First-principles data

With r2SCAN, we obtain for a (01-12) slab of Mg2B (space group R3m) (terminated by half a layer of Mg, with B beneath) a work function of 3.6 eV. With r2SCAN with spin–orbit coupling, we obtain for p-type conduction in La4Zr3O12 (space group P-1) (remark: The holes are so heavy that they may hop rather than move in bands, which the calculation assumes) a (PF/τ)_max (300 K) of 12 ×10¹⁰ W/(m K² s), a (PF/τ)_max (600 K) of 16 ×10¹⁰ W/(m K² s) and a (PF/τ)_max (900 K) of 17 ×10¹⁰ W/(m K² s). With r2SCAN, we obtain for WRuZn (space group P4/nmm) a nearest-neighbour Zn–Zn distance of 2.57 Å and a minimum tungsten–ruthenium bond distance d_min of 2.61 Å. With r2SCAN, we obtain for CsRbRu2O8 (space group C2/m) an energy above the convex hull of 16 meV/atom, a cohesive energy of 4.27 eV per atom and a density ρ of 3.89 g/cm^3.